Calculated properties

Compound & Space group & Method & Remark & Result \\
\hline
monoclinic BaVF7 & P2_1/m, #11 & r²SCAN & - & volume of the unit cell (18 atoms) 245.0 Å³ \\
rhombohedral AuAg6 & R-3m, #166 & r²SCAN & - & unit cell volume (hexagonal axes, Z = 3) 366.9 Å³ \\
cubic europium titanate & - & r²SCAN & - & unit cell volume (Z = 1) 59.30 Å³ \\
cubic SrCaRuH6 & F-43m, #216 & GGA-PBEsol & - & volume of the conventional unit cell 395.0 Å³; number of atoms in the cell 36 \\
rhombohedral Ti7Ni6 & R-3m, #166 & PET-OMat-S (machine-learned potential) & - & volume of the unit cell (hexagonal axes, Z = 3) 533.9 Å³ \\
Sc3FeRu2Si3 & Amm2 & PET-OMat-S (machine-learned potential) & - & cell volume (18 atoms) 275.3 Å³ \\
Cs2CdSeS & Ima2 & HSE06 & - & unit-cell volume 748.3 Å³; number of atoms in the cell 20 \\
orthorhombic WSnS2Te2 & Imm2, #44 & GGA-PBEsol & - & volume of the unit cell (24 atoms) 662.3 Å³ \\
orthorhombic Fe7Co & Pmmm, #47 & r²SCAN & - & cell volume V 92.85 Å³; number of atoms in the cell 8 \\
cubic TaRu7 & Fm-3m, #225 & GGA-PBEsol & - & volume of the conventional unit cell (32 atoms) 442.9 Å³ \\
trigonal NbWS2Se2 & P-3m1, #164 & r2SCAN+D3(BJ)-ATM & - & cell volume V (Z = 2) 241.9 Å³; volume per atom 20.16 Å³ \\
cubic WPbO4 & P2_13, #198 & r²SCAN & - & unit cell volume 402.2 Å³; number of atoms in the cell 24; volume per atom 16.76 Å³ \\
cubic Be3Mn4Si3O12S & P-43n, #218 & revPBE+D3 & D3 may have made this false & unit cell volume (Z = 2) 559.8 Å³ \\
orthorhombic Cu2HgSnS2Te2 & Fmm2, #42 & GGA-PBEsol & - & unit cell volume 798.2 Å³; number of formula units Z 4; volume per atom 24.94 Å³ \\
CuInGeSe4 & I-4 & SevenNet-0+D3(BJ) (machine-learned potential) & - & unit cell volume (14 atoms) 347.3 Å³; volume per atom 24.81 Å³ \\
orthorhombic La2HfO4 & Cmce, #64 & r²SCAN & - & cell volume (Z = 4) 468.4 Å³; volume per atom 16.73 Å³ \\
trigonal MgAlInTiN4 & P3m1, #156 & GGA-PBE & - & unit-cell volume 98.72 Å³; number of formula units Z 1 \\
cubic PtAg3 & Pm-3m, #221 & WC & - & cell volume V 65.37 Å³; number of atoms in the cell 4; volume per atom 16.34 Å³ \\
trigonal NaLi2LaP2 & P-3m1, #164 & LDA+SOC & - & volume of the conventional unit cell (6 atoms) 108.1 Å³ \\
tetragonal HfNbO4 & P-4m2, #115 & BLYP & - & unit cell volume (Z = 1) 69.40 Å³ \\
Ag2Ge2Sb2Se5S & Pc & r²SCAN & - & unit cell volume (24 atoms) 603.4 Å³; volume per atom 25.14 Å³ \\
A15 Nb3Te & - & GGA-PBEsol & - & unit cell volume (8 atoms) 142.6 Å³ \\
SrBeO2 & R-3c & PBE0 & - & unit cell volume (hexagonal axes) 942.5 Å³; number of atoms in the cell 72 \\
tetragonal TiSiC2 & P-4m2, #115 & GGA-PBEsol & - & unit cell volume 46.50 Å³; number of formula units Z 1; volume per atom 11.62 Å³ \\